Compound, Space group, Functional, Remark, Result
tetragonal Mg3WNi12 intermetallic, #123, DFT (PBEsol), another spin order may be lower, net magnetic moment 2.51 μB per formula unit
monoclinic hafnium vanadium telluride (Hf2VTe6), #12, HSE06+D3(BJ), other calculations of this phase find no net moment, total magnetic moment per formula unit 1.79 μB
monoclinic K3SiTe3, #12, r²SCAN+rVV10, -, net moment 0.00 μB/formula unit
monoclinic Sr4Ca4Mn7FeO24, #8, r²SCAN+U, -, magnetic moment 7.01 μB/formula unit
cubic TiCo intermetallic, #221, r2SCAN meta-GGA, -, net magnetic moment 0.89 μB per formula unit
monoclinic Li13Ni6Ge5O21F3, #8, r2SCAN meta-GGA, -, net magnetic moment 0.00 μB per formula unit
monoclinic SrPS3, #14, DFT (PBE), -, total spin moment 0.00 μB per formula unit
orthorhombic Sc2HfFe intermetallic, #62, r2SCAN meta-GGA, -, total spin moment 0.00 μB/formula unit
orthorhombic Ca3SbAs, #59, r²SCAN+rVV10, -, magnetic moment 0.00 μB/formula unit
Sr2CaRu3O9, P4/mmm, DFT (PBEsol), another spin order may be lower, net magnetic moment per f.u. 4.95 Bohr magnetons
rutile SnO2, P42/mnm, HSE06 hybrid DFT, -, net magnetic moment 0.00 μB/formula unit
cubic Co2NiSn intermetallic, #225, DFT (PBEsol), another spin order may be lower, total magnetic moment 2.46 μB per formula unit
orthorhombic VFeRhPt intermetallic, #47, DFT (PBEsol), doubtful, net magnetic moment per f.u. 1.69 Bohr magnetons
MgZr(PO4)2·4H2O, P-1, r²SCAN+rVV10, -, net magnetic moment 0.00 μB per formula unit
tetragonal lithium lanthanum ruthenium oxide (LiLaRu2O6), #123, HSE06 hybrid DFT, doubtful; another spin order may be lower, net moment 4.00 μB/formula unit
orthorhombic Ti11Ir4Ga9 intermetallic, #65, r2SCAN meta-GGA, -, magnetic moment 0.00 μB/formula unit
monoclinic Na4Eu2SiAs4, #9, PBE+U, another spin order may be lower, total magnetization 7.00 μB per formula unit
N2IO6Br, C2, r²SCAN+D4, -, magnetic moment 0.00 μB/formula unit
tetragonal cobalt arsenide (Co2As), #129, r²SCAN+rVV10, other calculations of this phase find no net moment, total spin moment 1.35 μB per formula unit
trigonal Fe3Co2Ni intermetallic, #164, DFT (PBE), -, total spin moment 12.42 μB/formula unit
tetragonal copper beryllium indium selenide (CuBe2InSe4), #121, HSE06 hybrid DFT, -, magnetic moment per formula unit 0.00 μB
Ti3AlC, Pm-3m, r2SCAN meta-GGA, -, magnetic moment 0.00 μB/formula unit
TiNbB, Cmcm, r2SCAN meta-GGA, -, net magnetic moment 0.00 μB per formula unit
tetragonal LaBi2O4I, #123, r²SCAN+rVV10, -, magnetic moment 0.00 μB/formula unit